ScAl4 [Cmmm] by r²SCAN → unit cell volume 338.4 Å³, number of formula units Z 4, volume per atom 16.92 Å³